Simulation summary

At the phonons alone in r²SCAN, at 300 K level, Ti₂TcB₄ (Imm2, orthorhombic) shows an electron MFP at 300 K from r²SCAN of 6.0 nm. According to phonons alone in r²SCAN, at 300 K, B2 YRh (Pm-3m) has an electron MFP at 300 K from r²SCAN of 28.4 nm. According to phonons alone in r²SCAN, at 300 K, Pt₂AgIn (I4/mmm, tetragonal) has an electron MFP at 300 K from r²SCAN of 29.6 nm. According to phonons alone in r²SCAN, at 300 K, ScTe (P6₃/mmc, hexagonal) has an electron MFP at 300 K from r²SCAN of 4.2 nm.